Computed values

Q: What does DFT (r2SCAN) give for La4CoZn [F-43m]?
A: The formation enthalpy is -0.11 eV/atom.

Task: estimate the DFT (r2SCAN) result for PbB$_{4}$O$_{7}$ [Pmn2$_{1}$] (remark: signs depend on the cell's orientation).
Answer: e15 coefficient 0.45 C/m², e24 coefficient 0.49 C/m², e31 coefficient 1.01 C/m², e32 coefficient 1.03 C/m² and e33 coefficient 0.29 C/m²

Q: What does DFT (r2SCAN) give for LaPdAl$_{3}$ [I$\bar{4}$m2]?
A: The modulus of the palladium nuclear quadrupole coupling e²Qq/h is 52.7 MHz and the highest ν$_{NQR}$(Pd) is 15.8 MHz.

Q: What does r2SCAN+rVV10 give for P-3m1 CaI2(0001) on F-43m GaSb(111)A?
A: The separation work is 0.113 J m⁻², the minimum interfacial distance is 3.82 Å and the interfacial dipole shift is -0.147 eV.

Task: estimate the hybrid DFT (HSE06) result for Sn$_{4}$ZnTe$_{5}$ [I4].
Answer: density of states within about 0.2 eV of the Fermi energy 0.080 states/eV per atom

Task: estimate the PBEsol+DMFT result for BaV$_{2}$P$_{2}$ [I4/mmm].
Answer: maximum long-time d-shell magnetic moment in the paramagnetic phase 0.448 μB and max. d-shell μ$_{inst}$ 1.913 μB

Q: What does r2SCAN+rVV10 give for AcIClF [R3m]?
A: The CBM effective mass is 0.75 mₑ.

Task: estimate the DFT (r2SCAN) result for HfTiMnRu [F-43m].
Answer: calculated electronic band gap 0.00 eV